Simulation summary

formula; symmetry; theory; result
L10 TiGa; P4/mmm, tetragonal; optB88-vdW; volume of the unit cell (Z = 1) 31.55 Å³
C14 HfMn2; P63/mmc, hexagonal; PET-OMATPES (a learned potential that was trained on r²SCAN), at its own relaxed structure and not DFT's; "cell volume V 169.9 Å³; number of formula units Z 4; volume per atom 14.16 Å³"
CsScP2S7; C2, monoclinic; r²SCAN+rVV10; "cell volume V 563.4 Å³; number of formula units Z 2; volume per atom 25.61 Å³"
PtNi3Al4; P4/mmm, tetragonal; PET-OMat-S (machine-learned potential); "unit-cell volume (8 atoms) 101.9 Å³; volume per atom 12.74 Å³"
Co; Fm-3m; MACE-MPA-0 (machine-learned potential); unit cell volume (4 atoms) 43.60 Å³
MgZr2ScRu2; I4/mmm, tetragonal; PET-OMAD-S (machine-learned potential); "conventional cell volume 443.6 Å³; number of atoms in the cell 24"
Zn3H4O5; P-3m1, trigonal; MACE-MPA-0+D3(BJ) (machine-learned potential); "unit-cell volume 102.9 Å³; number of atoms in the cell 12"
Ni2HgSn; P-6m2, hexagonal; PET-OMat-S (machine-learned potential); "volume of the conventional unit cell 211.2 Å³; number of atoms in the cell 12"